DFT results

| compound | symmetry | theory | result |
|---|---|---|---|
| defect chalcopyrite cadmium indium selenide | - | LDA | unit cell volume (14 atoms) 375.4 Å³; volume per atom 26.81 Å³ |
| InGaSb2 | P3m1 | SevenNet-l3i5+D3(BJ) (machine-learned potential) | cell volume V 126.7 Å³; number of formula units Z 1; volume per atom 31.68 Å³ |
| Nb₃MoAl₂C₂ | P3m1 | vdW-DF-cx | unit cell volume 113.4 Å³; number of atoms in the cell 8 |
| germanium(II) sulfide | Pmn2₁ | rVV10 | conventional cell volume 88.68 Å³; number of formula units Z 2 |
| Hf₂SSe₃ | Pm | PET-MAD-S 1.6+D3(BJ) (machine-learned potential) | conventional cell volume 147.3 Å³; number of formula units Z 1 |
| ordered Si₀.₅Ge₀.₂₅Sn₀.₂₅ | Pmm2 | LDA | volume of the unit cell (4 atoms) 93.50 Å³; volume per atom 23.37 Å³ |
| Cu4ScSe4 | I-42m | r²SCAN | unit cell volume 366.1 Å³; number of formula units Z 2 |
| Zr₃SnO₈ | P-43m | r²SCAN | volume of the conventional unit cell 134.9 Å³; number of atoms in the cell 12 |
| Pd₆Se | R-3m | r²SCAN | unit cell volume (hexagonal axes, 21 atoms) 323.1 Å³ |
| ordered Zn₀.₂₅Cd₀.₇₅S | P-43m | PET-OMat-S (machine-learned potential) | volume of the conventional unit cell 196.3 Å³; number of atoms in the cell 8; volume per atom 24.54 Å³ |
| Fe₁₄BeZn | P4/mmm | r²SCAN | unit cell volume (Z = 1) 185.6 Å³; volume per atom 11.60 Å³ |
| Rb₂SnClBr₅ | I4mm | HSE06 | unit cell volume 632.2 Å³; number of formula units Z 2; volume per atom 35.12 Å³ |
| Co₂PtAl₄ | C2/m | PBEsol | conventional cell volume (14 atoms) 187.3 Å³ |
| Lu2Sc6MgIr9 | R-3 | r²SCAN | volume of the unit cell (hexagonal axes) 906.7 Å³; number of atoms in the cell 54 |
| NiTi4S8 | F-43m | r²SCAN | volume of the unit cell (52 atoms) 954.7 Å³; volume per atom 18.36 Å³ |
| InY₂AlN₄ | P3m1 | PBEsol | unit cell volume 123.0 Å³; number of atoms in the cell 8 |
| NiRuCu3 | Imm2 | SevenNet-l3i5 (machine-learned potential) | unit cell volume (Z = 2) 121.5 Å³ |
| Be₇BP₃ | Amm2 | r²SCAN | cell volume V (Z = 2) 243.5 Å³; volume per atom 11.07 Å³ |
| Cu2S | Pn-3m | r²SCAN | cell volume V 118.4 Å³; number of atoms in the cell 6; volume per atom 19.73 Å³ |
| Hf₃Te₄ | P6₃/m | r²SCAN | unit cell volume (14 atoms) 409.4 Å³ |
| TiHf₂O₆ | C222 | r²SCAN | cell volume (18 atoms) 410.8 Å³ |
| Na₂PbGeTeSe₃ | Cm | PBEsol | unit cell volume 415.4 Å³; number of atoms in the cell 16 |
| Sc₅Sb₄Se | I4/m | PBEsol | unit-cell volume 469.6 Å³; number of atoms in the cell 20 |
| β-GeS2 | P21/c | HSE06 | conventional cell volume 1459 Å³; number of formula units Z 16 |